Simulation summary

tetragonal Mn5Ga2Ge in I-4m2, no. 119, +2% biaxial (001) strain at constant perpendicular cell length | HSE12s (remark: not the ground state; doubtful: the cells may be in different spin or electronic states, so their differences needn't come from the stated change) | density of states within about 0.4 eV of the Fermi level: 0.407 states/eV per atom | largest spin moment on one atom: 4.199 μB
1T-SnS2 | AMSET without the carriers' screening of phonons (r2SCAN's bands fitted to HSE06's, with spin-orbit coupling) | peak power factor with holes at 600 K by AMSET along the best axis: 14.0 μW/(cm K²) | conductivity with 10¹⁹ holes per cm³ at 600 K by AMSET: 8 S/cm | mobility with 10¹⁹ holes per cm³ at 600 K by AMSET: 5 cm²/(V s)
monoclinic Hf2NbC2 in C2/c, no. 15, Pd as a dilute alloying solute | r2SCAN meta-GGA | heat of solution of Pd on C's site: 3.20 eV | heat of solution of Pd on C's site at saturation: 4.23 eV | change of volume by one atom of Pd on C's site: 13.3 Å³
Y2Co3P4 in P-4m2 | r2SCAN meta-GGA | mean Bader charge (Y): 1.75 e | mean Bader charge (Co): -0.07 e | mean Bader charge (P): -0.82 e
tetragonal BaAgSeF in P4/nmm, no. 129, Va_F, under the most favorable growth conditions for the defect | r2SCAN with HSE06 band edges | formation energy with Fermi level in mid gap: 1.29 eV
Na8Au3 in R-3m | r2SCAN+rVV10, from the optical spectrum | plasma energy of the free electrons: 3.88 eV
monoclinic Ag2Mg2SeO6 in C2/m, no. 12, (010)-oriented surface, AgMg-terminated, with 2 O beneath | r2SCAN meta-GGA | tensile surface stress averaged over directions: 1.3 N/m
MgIn in P4/mmm, (100) surface, ending in half a plane of In over Mg | r2SCAN meta-GGA | work function: 3.92 eV
Hf3ZrO in Pm-3m | DFT (PBEsol) | bulk modulus: 146 GPa
hexagonal CaZnGa in P6_3/mmc, no. 194 | r2SCAN meta-GGA | permittivity at 633 nm (ε1): -8.9 | permittivity at 633 nm (ε2): 22
rhombohedral Zr5CN4 in R-3m, no. 166 | r2SCAN meta-GGA | field gradient Vzz (C): 0.29 ×10²¹ V/m² | field gradient's asymmetry (C): 0.00
trigonal BaZr(AsO4)2 in P-3, no. 147 | r2SCAN meta-GGA | mean Bader charge (Ba): 1.70 e | mean Bader charge (Zr): 2.78 e | mean Bader charge (As): 2.86 e | mean Bader charge (O): -1.28 e
Pd3Au13 in Amm2, (111) surface, slab: large | RPBE | adsorption energy of H by RPBE: -0.20 eV | adsorption energy of OOH by RPBE: 4.288 eV | adsorption energy of H less that of OOH by RPBE: -4.49 eV
hexagonal Zr3Ti3CoAs2 in P-62m, no. 189 | r2SCAN meta-GGA | absorption of a small sphere in water (400 to 700 nm): 13 μm²/μm³ | absorption of a small sphere in water (700 to 1350 nm): 4.7 μm²/μm³
rhombohedral ordered Mg0.5Hg0.5S in R3m, no. 160 | HSE06 with spin–orbit coupling | undoped Seebeck coefficient (900 K): -618 μV/K
monoclinic Mo3Al2Ge4 in C2, no. 5 | r2SCAN meta-GGA | colour CIELAB (L*): 76 | colour CIELAB (a*): -1 | colour CIELAB (b*): -1 | colour CIELAB (C*): 1
cubic Ta2MoRh in Fm-3m, no. 225 | PBEsol with spin–orbit coupling | highest phonon energy: 29 meV
monoclinic LiY2OsO6 in P2_1/c, no. 14 | r2SCAN meta-GGA | electrons per atom (filled shells, Y 4d): 1.2 | band centre from the valence band top (filled shells, Y 4d): -4.19 eV | electrons per atom (filled shells, Os 5d): 5.3 | band centre from the valence band top (filled shells, Os 5d): -4.56 eV | electrons per atom (filled shells, O 2p): 4.9 | band centre from the valence band top (filled shells, O 2p): -3.64 eV
monoclinic La3AlSn3 in C2/m, no. 12 | r2SCAN meta-GGA | density: 6.40 g/cm³ | energy above competing phases: 28 meV/atom | cohesive energy: 4.39 eV/atom | states at Fermi level: 0.70 per eV per atom
rock salt InAs in Fm-3m, no. 225 | r2SCAN meta-GGA | formation energy: -0.15 eV per atom [observed: InAs (F-43m): formation enthalpy -58.6 kJ/mol (298 K)]
rhombohedral Ba3Mn2IrO9 in R-3m, no. 166 | r2SCAN+U | gap slope with pressure: -5.3 meV/GPa | theoretical gap slope with log volume: 0.58 eV | theoretical least direct gap slope with log volume: 0.59 eV | log moment slope with log volume: 0.47 | hydrostatic bulk modulus: 109 GPa
RbCs2TeF in P4/mmm | HSE06 hybrid DFT | theoretical band gap: 2.69 eV
tetragonal KNaAl2Ge2 in P4mm, no. 99 | r2SCAN meta-GGA | theoretical band gap: 0.00 eV
RbNa2Hg2Br7 in Imm2 | r2SCAN+rVV10 | formation energy: -1.17 eV per atom